According to r2SCAN, NaSc(HPO4)2 (space group Cc) has an electron band mass of 33.00 m_0.
At the r2SCAN level, Na<sub>2</sub>LiCuO<sub>2</sub> (space group P4<sub>2</sub>/mnm) shows an electron band mass of 1.90 m_0.
At the r2SCAN+U level, ZnMn2F6 (space group Pnnm) shows an electron band mass of 0.53 m_0.
According to r2SCAN, La<sub>4</sub>O<sub>4</sub>BrCl<sub>3</sub> (space group P4mm) has an electron band mass of 0.91 m_0.
At the GFN1-xTB (tight binding) level, GeSi<sub>5</sub> (space group P-3m1) (+2% uniaxial deformation along [0001]) shows an electron band mass of 0.35 m_0.
According to r2SCAN+rVV10, SbO(SO<sub>4</sub>)F (space group P2<sub>1</sub>/c) has an electron band mass of 0.48 m_0.
According to r2SCAN+rVV10, Pd3As2S8 (space group P-3m1) has an electron band mass of 0.51 m_0.
According to TM, zirconium(IV) molybdate (space group P-3m1) has an electron band mass of 0.85 m_0.
At the PBEsol level, AlIn<sub>2</sub>GaS<sub>2</sub>Se<sub>4</sub> (space group P1) shows an electron band mass of 0.16 m_0.
At the r2SCAN+U level, Fe-Cl boracite (space group R3c) shows an electron band mass of 21.00 m_0.
At the r2SCAN level, RbK2IrH6 (space group Fm-3m) shows an electron band mass of 0.52 m_0.
At the vdW-DF2 level, RbLi2O3 (space group Imm2) (remark: doubtful) shows an electron band mass of 1.17 m_0.
According to r2SCAN+rVV10, Cs<sub>3</sub>Sb<sub>2</sub>Br<sub>3</sub>Cl<sub>6</sub> (space group P-3m1) has an electron band mass of 0.83 m_0.
According to r2SCAN+rVV10, TaOCl2 (space group C2/m) has an electron band mass of 0.92 m_0.
According to r2SCAN, MgSiTeO6 (space group P-31c) has an electron band mass of 0.53 m_0.
At the r2SCAN level, Ag<sub>2</sub>Mg<sub>2</sub>SeO<sub>6</sub> (space group C2/m) shows an electron band mass of 0.55 m_0.